| formula | space group | functional | result |
|---|---|---|---|
| Rb2MnF6 | Fm-3m | PET-OMat-S+D3(BJ) (machine-learned potential) | unit-cell volume 630.9 Å³; number of atoms in the cell 36 |
| V2O5 (divanadium pentoxide) | Pmc21 | r2SCAN | cell volume V (Z = 4) 380.0 Å³ |
| Ga2ZnGeO6 | R3 | HISS+SOC | conventional cell volume (hexagonal axes, Z = 3) 286.1 Å³ |
| Na2LiS3 | Cm | PBEsol | unit cell volume (24 atoms) 516.1 Å³; volume per atom 21.50 Å³ |
| Sr2CN2ClBr | Cm | optB88-vdW | volume of the unit cell 312.3 Å³; number of atoms in the cell 14 |
| W5NiIr4 | P4/mmm | r2SCAN | volume of the unit cell 145.5 Å³; number of atoms in the cell 10 |
| Al4Te2SeS | P3m1 | r²SCAN+D3(BJ)-ATM+SOC | cell volume 218.6 Å³; number of formula units Z 1 |
| NaRaSeF | P4/nmm | HSE06 | cell volume (Z = 2) 206.6 Å³ |
| Sc3Ru4Sn | R3 | r2SCAN | unit cell volume (hexagonal axes, Z = 3) 403.0 Å³ |
| Ta4Ir5As5 | I-4 | MACE-MPA-0+D3(BJ) (machine-learned potential) | unit cell volume 525.5 Å³; number of atoms in the cell 28; volume per atom 18.77 Å³ |
| magnesite (MgCO3) | R-3c | HSE06+D3 | unit cell volume (hexagonal axes) 273.9 Å³; number of formula units Z 6; volume per atom 9.130 Å³ |
| Sc(AsF6)F2 | P21/c | r²SCAN+rVV10 | conventional cell volume 597.6 Å³; number of formula units Z 4 |
| MnBr3 (manganese(III) bromide) | Fddd | r²SCAN+rVV10 | unit cell volume 1721 Å³; number of formula units Z 16 |
| ScSO | Cm | r2SCAN | volume of the unit cell (Z = 4) 185.8 Å³ |
| BiSbTe2Se | R3m | r2SCAN | unit cell volume (hexagonal axes, Z = 3) 501.0 Å³ |
| Ta2Mo2O11 | R-3m | MACE-MPA-0+D3(BJ) (machine-learned potential) | unit-cell volume (hexagonal axes) 755.1 Å³; number of formula units Z 3 |